| compound | symmetry | case | theory | result |
|---|---|---|---|---|
| monoclinic hafnium oxide | P21/c, no. 14 | (Nb_Hf + Y_Hf) complex | HSE06 | E_bind (Nb_Hf^+ + Y_Hf^0 → (Nb_Hf–Y_Hf)^+, positive if bound) 0.15 eV; E_bind (Nb_Hf^+ + Y_Hf^- → (Nb_Hf–Y_Hf)^0, positive if bound) 0.34 eV; E_bind (Nb_Hf^0 + Y_Hf^- → (Nb_Hf–Y_Hf)^-, positive if bound) 0.07 eV; E_bind (Nb_Hf^- + Y_Hf^- → (Nb_Hf–Y_Hf)^2-, positive if bound) -0.17 eV |
| alpha-quartz SiO2 | P3221 | C on Si's site next to interstitial K | HSE06 | E_bind (Fermi level at the valence band maximum, positive if bound) 0.10 eV; E_bind (Fermi level in the middle of the gap, positive if bound) 0.25 eV; E_bind (neutral pair from neutral constituents, positive if bound) 2.35 eV |